HSE06 with spin-orbit coupling where it matters, averaged at 300 K, over all directions predicts that Cu2InAlTeS3 (P1) has an average hole effective mass (HSE06) of 0.83 m₀.
HSE06 with spin-orbit coupling where it matters, averaged at 300 K, over all directions predicts that Li2SiAs2 (Fdd2) (carriers: both) has an average hole effective mass (HSE06) of 0.62 m₀.